{"compound": "AgGa3As2Se2", "space_group": "P-4m2", "method": "HSE06 + SOC", "thermopower S (undoped, a direction, 600 K) [μV K⁻¹]": -556, "thermopower S (undoped, a direction, 900 K) [μV K⁻¹]": -368, "intrinsic Scc(600 K) [μV K⁻¹]": -621, "intrinsic Scc(900 K) [μV K⁻¹]": -450}
{"compound": "Ca4SbPO", "space_group": "#107", "method": "HSE06 + SOC", "thermopower S (undoped, a direction, 900 K) [μV K⁻¹]": -252, "intrinsic Scc(900 K) [μV K⁻¹]": -389}
{"compound": "2H-WTe2", "space_group": "P63/mmc", "method": "r2SCAN + SOC", "remark": "The undoped crystal's own electrons and holes change the coefficient by 10 μV/K or more up to 10¹⁹ per cm³ at 900 K, and the second set's often at heavier doping and lower temperature too. Those values hang on the gap, and on giving electrons and holes the same relaxation time. r2SCAN usually makes a gap too narrow. HSE06 gives these bands a gap of 0.98 eV", "S_undoped(600 K) [μV K⁻¹]": -113, "S_undoped(900 K) [μV K⁻¹]": -115}
{"compound": "half-Heusler TaCoSn", "space_group": "#216", "method": "r2SCAN + SOC", "remark": "The undoped crystal's own electrons and holes change the coefficient by 10 μV/K or more up to 10¹⁸ per cm³ at 900 K, and the second set's often at heavier doping and lower temperature too. Those values hang on the gap, and on giving electrons and holes the same relaxation time. HSE06 gives these bands a gap of 1.44 eV", "S_undoped(900 K) [μV K⁻¹]": -41}
{"compound": "HfS2", "space_group": "Fd-3m", "method": "HSE06 + SOC", "S_undoped(900 K) [μV K⁻¹]": -373}
{"compound": "AgZnInSe3", "space_group": "Cm", "method": "HSE06 + SOC", "intrinsic thermopower along the most conductive direction at 600 K [μV K⁻¹]": -207, "intrinsic thermopower along the most conductive direction at 900 K [μV K⁻¹]": -122, "S (undoped, second-best conducting axis, 600 K) [μV K⁻¹]": -677, "S (undoped, second-best conducting axis, 900 K) [μV K⁻¹]": -466, "intrinsic S at T = 600 K along the principal axis with the smallest σ [μV K⁻¹]": -799, "intrinsic S at T = 900 K along the principal axis with the smallest σ [μV K⁻¹]": -548}
{"compound": "BaSc2S4", "space_group": "#62", "method": "r2SCAN + SOC", "thermopower S (undoped, a direction, 900 K) [μV K⁻¹]": 264, "Sb (undoped, 900 K) [μV K⁻¹]": -588, "intrinsic Scc(900 K) [μV K⁻¹]": -261}
{"compound": "Bi2MgTe4", "space_group": "#166", "method": "HSE06 + SOC", "thermopower S (undoped, a direction, 300 K) [μV K⁻¹]": -343, "thermopower S (undoped, a direction, 600 K) [μV K⁻¹]": -164, "thermopower S (undoped, a direction, 900 K) [μV K⁻¹]": -102, "intrinsic Scc(300 K) [μV K⁻¹]": 380, "intrinsic Scc(600 K) [μV K⁻¹]": 310, "intrinsic Scc(900 K) [μV K⁻¹]": 302}
{"compound": "PbSb2Te4", "space_group": "#166", "method": "HSE06 + SOC", "S_undoped(300 K) [μV K⁻¹]": -41, "S_undoped(600 K) [μV K⁻¹]": -13, "S_undoped(900 K) [μV K⁻¹]": 0}
{"compound": "SbAsSe3", "space_group": "P21/m", "method": "HSE06 + SOC", "S_undoped(300 K) [μV K⁻¹]": -278, "S_undoped(600 K) [μV K⁻¹]": -141, "S_undoped(900 K) [μV K⁻¹]": -98}
{"compound": "As2Se2S", "space_group": "#160", "method": "r2SCAN + SOC", "remark": "The undoped crystal's own electrons and holes change the coefficient by 10 μV/K or more up to 10¹⁸ per cm³ at 600 K and up to 10¹⁹ at 900 K, and the second set's often at heavier doping and lower temperature too. Those values hang on the gap, and on giving electrons and holes the same relaxation time. r2SCAN usually makes a gap too narrow. HSE06 gives these bands a gap of 0.97 eV", "S_undoped(600 K) [μV K⁻¹]": -145, "S_undoped(900 K) [μV K⁻¹]": -107}
{"compound": "Ba3CrO6", "space_group": "Cmc21", "method": "r2SCAN + SOC", "remark": "The undoped crystal's own electrons and holes change the coefficient by 10 μV/K or more up to 10¹⁸ per cm³ at 600 K and up to 10¹⁹ at 900 K, and the second set's often at heavier doping and lower temperature too. Those values hang on the gap, and on giving electrons and holes the same relaxation time. r2SCAN usually makes a gap too narrow. HSE06 gives these bands a gap of 1.86 eV", "S_undoped(600 K) [μV K⁻¹]": 703, "S_undoped(900 K) [μV K⁻¹]": 495}
{"compound": "Ag2HgGeTe3Se", "space_group": "#8", "method": "HSE06 + SOC", "intrinsic thermopower along the most conductive direction at 300 K [μV K⁻¹]": -207, "intrinsic thermopower along the most conductive direction at 600 K [μV K⁻¹]": -172, "intrinsic thermopower along the most conductive direction at 900 K [μV K⁻¹]": -151, "S (undoped, second-best conducting axis, 300 K) [μV K⁻¹]": -239, "S (undoped, second-best conducting axis, 600 K) [μV K⁻¹]": -174, "S (undoped, second-best conducting axis, 900 K) [μV K⁻¹]": -140}
{"compound": "In5S5Br", "space_group": "#31", "method": "HSE06 + SOC", "thermopower S (undoped, a direction, 900 K) [μV K⁻¹]": -365, "Sb (undoped, 900 K) [μV K⁻¹]": -618, "intrinsic Scc(900 K) [μV K⁻¹]": 235}
{"compound": "Sr3Mg2Cu2Sb4", "space_group": "#164", "method": "r2SCAN + SOC", "remark": "The undoped crystal's own electrons and holes change the coefficient by 10 μV/K or more up to 10¹⁸ per cm³ at 600 K and up to 10¹⁹ at 900 K, and the second set's often at heavier doping and lower temperature too. Those values hang on the gap, and on giving electrons and holes the same relaxation time. r2SCAN usually makes a gap too narrow. HSE06 gives these bands a gap of 0.60 eV", "S_undoped(300 K) [μV K⁻¹]": 255, "S_undoped(600 K) [μV K⁻¹]": 105, "S_undoped(900 K) [μV K⁻¹]": 61}
{"compound": "Cu2TiS3", "space_group": "#12", "method": "r2SCAN + SOC", "remark": "The undoped crystal's own electrons and holes change the coefficient by 10 μV/K or more up to 10¹⁹ per cm³ at 600 K and up to 10²⁰ at 900 K, and the second set's often at heavier doping and lower temperature too. Those values hang on the gap, and on giving electrons and holes the same relaxation time. r2SCAN usually makes a gap too narrow", "intrinsic S at T = 300 K along the principal axis with the smallest σ [μV K⁻¹]": 604, "intrinsic S at T = 600 K along the principal axis with the smallest σ [μV K⁻¹]": 323, "intrinsic S at T = 900 K along the principal axis with the smallest σ [μV K⁻¹]": 235}
{"compound": "TbS2", "space_group": "#14", "method": "HSE06", "intrinsic thermopower along the most conductive direction at 600 K [μV K⁻¹]": 347, "intrinsic thermopower along the most conductive direction at 900 K [μV K⁻¹]": 264, "S (undoped, second-best conducting axis, 600 K) [μV K⁻¹]": -6, "S (undoped, second-best conducting axis, 900 K) [μV K⁻¹]": 16, "intrinsic S at T = 600 K along the principal axis with the smallest σ [μV K⁻¹]": -931, "intrinsic S at T = 900 K along the principal axis with the smallest σ [μV K⁻¹]": -664}
{"compound": "Cu3POSe3", "space_group": "#8", "method": "r2SCAN + SOC", "remark": "The undoped crystal's own electrons and holes change the coefficient by 10 μV/K or more up to 10¹⁸ per cm³ at 600 K and up to 10¹⁹ at 900 K, and the second set's often at heavier doping and lower temperature too. Those values, of which some even have their sign reversed, hang on the gap, and on giving electrons and holes the same relaxation time. r2SCAN usually makes a gap too narrow. HSE06 gives these bands a gap of 1.28 eV", "intrinsic S at T = 300 K along the principal axis with the smallest σ [μV K⁻¹]": -161, "intrinsic S at T = 600 K along the principal axis with the smallest σ [μV K⁻¹]": 9, "intrinsic S at T = 900 K along the principal axis with the smallest σ [μV K⁻¹]": 61}
{"compound": "Ta2PdS6", "space_group": "#12", "method": "r2SCAN + SOC", "remark": "The undoped crystal's own electrons and holes change the coefficient by 10 μV/K or more up to 10²⁰ per cm³ at 300 K, up to 10²⁰ at 600 K and up to 10²⁰ at 900 K, and the second set's often at heavier doping and lower temperature too. Those values, of which some even have their sign reversed, hang on the overlap, and on giving electrons and holes the same relaxation time. r2SCAN can close a real gap. HSE06 gives these bands a gap of 0.32 eV", "intrinsic S at T = 300 K along the principal axis with the smallest σ [μV K⁻¹]": -69, "intrinsic S at T = 600 K along the principal axis with the smallest σ [μV K⁻¹]": -126, "intrinsic S at T = 900 K along the principal axis with the smallest σ [μV K⁻¹]": -136}
{"compound": "wurtzite BP", "space_group": "#186", "method": "r2SCAN + SOC", "thermopower S (undoped, a direction, 600 K) [μV K⁻¹]": -3, "thermopower S (undoped, a direction, 900 K) [μV K⁻¹]": -96, "intrinsic Scc(600 K) [μV K⁻¹]": -436, "intrinsic Scc(900 K) [μV K⁻¹]": -274}
{"compound": "Cu2CdGeSe2S2", "space_group": "#42", "method": "r2SCAN + SOC", "remark": "The undoped crystal's own electrons and holes change the coefficient by 10 μV/K or more up to 10¹⁸ per cm³ at 600 K and up to 10¹⁹ at 900 K, and the second set's often at heavier doping and lower temperature too. Those values, of which some even have their sign reversed, hang on the gap, and on giving electrons and holes the same relaxation time. r2SCAN usually makes a gap too narrow. HSE06 gives these bands a gap of 1.19 eV", "intrinsic Scc(300 K) [μV K⁻¹]": -632, "intrinsic Scc(600 K) [μV K⁻¹]": -296, "intrinsic Scc(900 K) [μV K⁻¹]": -197}
{"compound": "LuN", "space_group": "Fm-3m", "method": "r2SCAN + SOC", "remark": "The undoped crystal's own electrons and holes change the coefficient by 10 μV/K or more up to 10¹⁹ per cm³ at 300 K, up to 10²⁰ at 600 K and up to 10²⁰ at 900 K, and the second set's often at heavier doping and lower temperature too. Those values, of which some even have their sign reversed, hang on the gap, and on giving electrons and holes the same relaxation time. r2SCAN usually makes a gap too narrow", "S_undoped(300 K) [μV K⁻¹]": -171, "S_undoped(600 K) [μV K⁻¹]": -111, "S_undoped(900 K) [μV K⁻¹]": -88}
{"compound": "CaGe3S4", "space_group": "#63", "method": "HSE06 + SOC", "Sb (undoped, 600 K) [μV K⁻¹]": 511, "Sb (undoped, 900 K) [μV K⁻¹]": 253, "intrinsic Scc(900 K) [μV K⁻¹]": 90}
{"compound": "MoS2", "space_group": "#194", "method": "HSE06 + SOC", "thermopower S (undoped, a direction, 900 K) [μV K⁻¹]": -409}